Computed values

monoclinic BaPbHgO2I2 (space group Cm)
functional: r2SCAN
bandgap (r2SCAN, SOC not included): 2.83 eV

monoclinic NaPH2 (space group C2/c)
functional: r2SCAN
bandgap (r2SCAN, SOC not included): 2.65 eV

orthorhombic NaCaNbO4 (space group Cmcm)
functional: r2SCAN
bandgap (r2SCAN, SOC not included): 4.73 eV